First-principles data

In2Ga2PSbAs2 (Pm) by DFT (PBEsol) → volume 26 Å³/atom
Ba<sub>2</sub>Ag<sub>4</sub>Zn<sub>3</sub>Ga (P-4m2, No. 115) by DFT (r2SCAN) → plasma frequency 3.89 eV, rms Fermi velocity 5.15 ×10⁵ m/s, resistivity times mean free path 18.4 ×10⁻¹⁶ Ω m², lowest plasma frequency 3.29 eV, highest plasma frequency 4.17 eV, resistivity times mean free path along best axis 16.1 ×10⁻¹⁶ Ω m²
CsLi<sub>2</sub>Bi (Pmmn, No. 59) by DFT (PBEsol) → bulk modulus 15 GPa
C7H10O5 (P1), at 1 GPa by HSE06+BSE → binding energy of the lowest direct exciton 3.637 eV, energy of the lowest bright exciton 4.913 eV, refractive index at 589 nm with excitons 1.689
CsAcPdO3 (C2/m) by hybrid DFT (HSE06) → computed least direct gap 2.43 eV, computed band gap with spin-orbit coupling 1.89 eV, computed least direct gap with spin-orbit coupling 2.42 eV
In<sub>4</sub>Ga<sub>3</sub>As<sub>6</sub>Sb (R3m, No. 160) by HISS+SOC (remark: doubtful: the gap is so narrow that the bands may be crossed or inverted) → computed smallest direct gap 0.137 eV
Pt<sub>2</sub>Cu<sub>2</sub>Zn (R-3m, No. 166) by DFT (r2SCAN) → density of states within about 0.2 eV of the Fermi level 0.409 states/eV per atom, shear modulus (Hill average) 65.91 GPa, Young's modulus (Hill average) 177.3 GPa, elastic constant C11 334.4 GPa, elastic constant C12 143.0 GPa, elastic constant C13 122.0 GPa
CrWO3 (P21/c) by r2SCAN+U and HSE06 → strongest infrared line 448 cm-1, strongest infrared line's intensity 629 km/mol, total infrared intensity 3823 km/mol, highest polar longitudinal frequency 702 cm-1